At the HSE06 + spin-orbit coupling level, hole-type charge carriers in TlC3H2S in P-1 shows a Seebeck coefficient at 900 K (doping 1e+18 per cm³) of 742 μV/K, a Seebeck coefficient at 900 K (doping 1e+19 per cm³) of 544 μV/K, a Seebeck coefficient at 900 K (doping 1e+20 per cm³) of 346 μV/K and a Seebeck coefficient at 900 K (doping 1e+21 per cm³) of 145 μV/K. According to GGA-PBEsol, LuInPbCl6 in P312 has a calculated band gap of 3.49 eV. At the r2SCAN+rVV10 level, the zirconium nitride (100) [Fm-3m]/vanadium(100) [Im-3m] interface shows a work of separation of 3.42 J/m², a shortest distance across of 2.01 Å and a contact potential of -1.59 eV. At the evGW@r2SCAN level, CaSrTi2O6 in I-42m (at 4 GPa) shows a calculated smallest direct gap of 4.707 eV.